crystal  symmetry  functional  remark  result
Ca3BeAl6O13  R3m  DFT-r2SCAN  -  total spin moment per formula unit 0.00 μB
CuGeO3  P2_1/c, No. 14  r2SCAN+D3(BJ)  other calculations of this phase find no net moment  total spin moment 1.0 μB per formula unit
Hf3Y3N7  Cmcm, No. 63  r2SCAN+rVV10  -  magnetic moment per formula unit 0.00 μB
TaFeCa2O6  P2_1/c, No. 14  r2SCAN+U  -  net magnetic moment 0.00 μB/formula unit
Pt3PdSi4S4  R3, No. 146  r2SCAN+rVV10  -  net moment per formula unit 0.00 μB
GaNi4Zr4Ge2P  I-42m, No. 121  DFT-r2SCAN  -  total magnetic moment per formula unit 0.00 μB
LiMg30IrV16O72  P3  DFT-r2SCAN  -  magnetic moment 0.00 μB per formula unit
Cs2LiVI6  P-3m1  DFT-PBEsol  other calculations of this phase find no net moment  net moment per formula unit 2.0 μB
Fe2GaGe  Fm-3m  DFT-r2SCAN  another spin order may be lower  net magnetic moment 3.34 μB per formula unit
KAsF6  P6_3mc, No. 186  DFT-PBE  -  magnetic moment per formula unit 0.00 μB
Cr2CdSe4 spinel  -  r2SCAN0  -  net magnetisation 6.00 μB per formula unit
Au7Rb3  Cmmm, No. 65  DFT-r2SCAN  -  magnetic moment 0.00 μB/formula unit